Simulation summary

Formula; Space group; Method; Maximum n-type power factor (direction-averaged, from a model fitted to full matrix elements) [μW/(cm K²)]
K3SmO3; Imma; a model fitted to full electron-phonon transport (PBEsol, on bands fitted to HSE06's); 1.5